Computed values

pyroxene-type BiGaO3
functional: r2SCAN
relative change in cell parameter a (%) for a relative volume change of 1%: 0.30
relative change in lattice constant b (%) for a volume expansion of 1%: 0.07
Δc/c (%) per 1% ΔV/V: 0.63

NbRuIrCu intermetallic (Pmmm), biaxially strained by +2.4% in the (001) plane, cell otherwise fixed
functional: revTPSS
near-Fermi-level density of states (DOS, window half-width ≈ 0.2 eV): 0.950 states/eV per atom
mean Fermi speed: 2.822 10⁵ m/s
energy relative to the unstrained structure: 27.87 meV/atom
mean biaxial stress (tension positive): 12.72 GPa

amorphous ZrO2, interstitial H, mean over sites, Fermi level at the valence band's top, against H2 molecules
functional: HSE06
remark: this method failed its lab check; a learned potential made the glass
formation energy of the defect with charge +1: -3.36 eV
formation energy of the defect with charge -1: 4.39 eV

CrSbSe (P213)
functional: r2SCAN
bulk-to-shear modulus ratio: 1.50
vl: 4.70 km s⁻¹
transverse speed of sound: 2.79 km s⁻¹
mean acoustic wave velocity: 3.09 km s⁻¹
Debye temperature TD: 329 K
minimum phonon thermal conductivity: 0.73 W/mK

PdAg5 intermetallic (Immm)
functional: r2SCAN
4d orbital population per Pd atom (occupied states): 9.6
centroid of the occupied Pd 4d PDOS (EF = 0): -2.01 eV
4d orbital population per Ag atom (occupied states): 9.9
centroid of the occupied Ag 4d PDOS (EF = 0): -4.65 eV

RbK2DyV2O8 (P-3m1)
functional: r2SCAN shifted to the HSE06 gap
remark: 4f levels left out
energy at which direct absorption first reaches 1 per micrometre: 5.11 eV
calculated blueshift of the absorption onset from the bandgap: 0.13 eV
energy at which direct absorption first reaches 10 per micrometre: 5.39 eV
absorption coefficient at 589 nm from direct transitions: 0.00 per μm
photovoltaic efficiency limit of a 0.5 μm film from direct optical transitions: 0.0 %

SrCoIn5 (P4/mmm)
functional: r2SCAN
dNN(Co–In): 2.74 Å
dNN(Sr–In): 3.30 Å

double perovskite Ba2TmNbO6, Tm_Ba center, in the growth limit that most favours this defect
functional: r2SCAN with HSE06 band edges
remark: further charges may be stable
defect formation energy E^f for a mid-gap Fermi level: 0.37 eV